Task: estimate the PET-MAD-S 1.6 (machine-learned potential) result for RaPdCl6 (R-3m).
Answer: conventional cell volume (hexagonal axes, Z = 3) 649.6 Å³